{"formula": "stannite Cu2BeSnS4", "xc": "DFT-r2SCAN", "isotropic average of the electronic dielectric tensor": 8.93}